1. MnSn₂ (space group I4/mcm): r2SCAN+D4 unit-cell volume 248.6 Å³, number of atoms in the cell 12
2. CoNi₅ (space group P6̄2m): DFT-r2SCAN unit cell volume (6 atoms) 63.24 Å³, volume per atom 10.54 Å³
3. ZrNi2Si2 (space group Fmmm): DFT (LDA) volume of the conventional unit cell (Z = 4) 263.3 Å³
4. Sr2Pb2CuFeO6 (space group Pmc21): r2SCAN+U cell volume 375.8 Å³, number of atoms in the cell 24